Task: estimate the r2SCAN+rVV10 result for C12H16N2O3 (space group P-1).
Answer: 2p orbital population per C atom (occupied states) 2.8, VBM-referenced center of mass of the occupied C 2p partial DOS -4.41 eV, 1s orbital population per H atom (occupied states) 0.7, VBM-referenced center of mass of the occupied H 1s partial DOS -5.10 eV, 2p orbital population per O atom (occupied states) 4.5 and VBM-referenced center of mass of the occupied O 2p partial DOS -3.40 eV

Q: What does r2SCAN with independent particles and HSE06's gap, at 589 nm give for Al2BaO7Sb2 (space group R32) (gap: HSE06, wavelength: 589, thickness: 500)?
A: The refractive index n at 589 nm (below the direct band gap) is 1.85 and the double refraction at 589 nm (if that is longer than the direct-gap wavelength) is 0.101.

Task: estimate the DFT-r2SCAN result for CaNi4Sb12 (space group Im-3).
Answer: reflectance at 450 nm 57 %, reflectance at 550 nm 58 %, reflectance at 633 nm 58 % and reflectance at 650 nm 59 %

Task: estimate the DD-RSH-CAM result for Mg incorporated on the In sublattice (Mg_In) in InO4V-III.
Answer: (1+/0) donor level above the valence band 1.33 eV, (1+/0) donor level below the conduction band 5.05 eV, (0/1−) acceptor level above the valence band 1.86 eV and (0/1−) acceptor level below the conduction band 4.51 eV

Q: What does DFT-HSE06 give for Al2Au2Sn (space group I4/mmm)?
A: The calculated electronic band gap is 0.00 eV.

Task: estimate the HISS result for Ba3Bi2FeO9 (space group P-3m1).
Answer: total magnetic moment per atom 0.31 μB/atom

Q: What does HSE06+BSE give for AgBiCa(10-10) surface (space group P63mc) (film thickness 4.2 Å)?
A: The E_b^exc of the direct-exciton ground state is 0.517 eV.

Task: estimate the DFT-r2SCAN result for F6K2NaRu (space group P21/c).
Answer: 3p orbital population per K atom (occupied states) 6.0, VBM-referenced center of mass of the occupied K 3p partial DOS -13.35 eV, 4d orbital population per Ru atom (occupied states) 6.0, VBM-referenced center of mass of the occupied Ru 4d partial DOS -2.38 eV, 2p orbital population per F atom (occupied states) 5.7 and VBM-referenced center of mass of the occupied F 2p partial DOS -5.23 eV